When tetragonal magnesium boronitride in P4/mmm, no. 123 (+2% [001] uniaxial strain) is calculated with PBEsol, the lowest Γ-point phonon frequency excluding acoustic modes (imaginary reported as negative) is 153.2 cm⁻¹. We ran PET-OMat-S (machine-learned potential) on monoclinic Co2 Fe3 Mn2 Pt1 in C2/m, no. 12 and found that its lowest Γ-point phonon frequency excluding acoustic modes (imaginary reported as negative) is 105.5 cm⁻¹.